Calculated properties

crystal & space group & method & result \\
\hline
Pt$_2$S$_6$SeTeV$_2$ & P1 & rVV10 & volume of the unit cell 244.2 Å³; number of atoms in the cell 12 \\
gadolinium disilicate (Gd$_2$Si$_2$O$_7$) & Pnma & DFT (r2SCAN) & volume of the unit cell (44 atoms) 582.1 Å³ \\